Calculated properties

With r²SCAN+U, we obtain for ZnCoP₂O₇ (space group C2) a P–O nearest-neighbor distance of 1.52 Å, a Zn–O nearest-neighbor distance of 2.04 Å and a Co–O nearest-neighbor distance of 2.05 Å. With r2SCAN meta-GGA, we obtain for BaInF₅ (space group P2₁/c) an In–F nearest-neighbor distance of 2.05 Å and a Ba–F nearest-neighbor distance of 2.63 Å. Calculations on La₃PtGe₃ (space group C2/m) with r2SCAN meta-GGA yield a d_NN(Ge–Ge) of 2.51 Å, a Pt–Ge nearest-neighbor distance of 2.56 Å, a La–Pt nearest-neighbor distance of 3.08 Å and a La–Ge nearest-neighbor distance of 3.10 Å. Calculations on La₂Cu₃Ga (space group Imm2) with r2SCAN meta-GGA yield a d_NN(Cu–Cu) of 2.43 Å, a Cu–Ga nearest-neighbor distance of 2.44 Å and a La–Cu nearest-neighbor distance of 3.15 Å. With r²SCAN+rVV10, we obtain for C16H18Cl2N2O10Pd (space group P-1) a H–Cl nearest-neighbor distance of 2.08 Å. With r²SCAN+U, we obtain for T′-Nd₂CuO₄ a Cu–O nearest-neighbor distance of 1.98 Å and a Nd–O nearest-neighbor distance of 2.33 Å. With r²SCAN+U+rVV10, we obtain for RbBiCrCl₆ (space group C2) a Cr–Cl nearest-neighbor distance of 2.40 Å, a Bi–Cl nearest-neighbor distance of 2.64 Å and a Rb–Cl nearest-neighbor distance of 3.22 Å. With r2SCAN meta-GGA, we obtain for Sr₂InSi (space group Amm2) an In–Si nearest-neighbor distance of 2.75 Å, a Sr–Si nearest-neighbor distance of 3.37 Å and a Sr–In nearest-neighbor distance of 3.41 Å.